Crystal	Space group	Functional	Remark	Result
CrPd2Au6	C2/m	r²SCAN	not the ground state	unit cell volume 299.9 Å³; number of formula units Z 2
HfMoGa	I4mm	HSE06	-	unit cell volume (Z = 2) 103.2 Å³
SiC7	Cm	AM05	-	unit cell volume (16 atoms) 108.9 Å³; volume per atom 6.804 Å³
Zr4SiC2	Cmcm	PET-MAD-S 1.6 (machine-learned potential)	-	unit cell volume (Z = 4) 452.8 Å³
α-WCl6	-	HSE06+D3	-	cell volume V (hexagonal axes) 595.2 Å³; number of atoms in the cell 21
AlGa3P2As2	Cm	GFN1-xTB (tight binding)	-	unit cell volume (16 atoms) 363.4 Å³; volume per atom 22.71 Å³
K2Mo3ReO12	R-3m	r²SCAN	-	cell volume V (hexagonal axes) 681.5 Å³; number of atoms in the cell 54
V6WMo5	Immm	r²SCAN	-	cell volume (Z = 2) 343.4 Å³
Ti4C2AsSe	P-6m2	GGA-PBEsol	-	unit cell volume (Z = 1) 103.8 Å³
In2TeSe2	I41md	r²SCAN+rVV10	-	cell volume V (20 atoms) 678.0 Å³
Sn3Si5C6Ge2	P3m1	rev-vdW-DF2	-	volume of the conventional unit cell 242.2 Å³; number of formula units Z 1
GeO2	Cc	PET-OMAD-S (machine-learned potential)	-	unit-cell volume (24 atoms) 391.5 Å³
Hg4Cu	I4/mmm	BEEF-vdW	doubtful: it relaxed to a cell whose proportions differ from the given one's by over 8%	unit cell volume 258.4 Å³; number of atoms in the cell 10; volume per atom 25.84 Å³
TaNb2Ge6	C222	PET-MAD-S 1.6 (machine-learned potential)	-	unit cell volume (18 atoms) 289.2 Å³
C7H6Cl2OS	P212121	r²SCAN+rVV10	-	unit cell volume (68 atoms) 833.7 Å³
Cu2ZnSiS4	Pmn21	r²SCAN	-	unit-cell volume (16 atoms) 286.6 Å³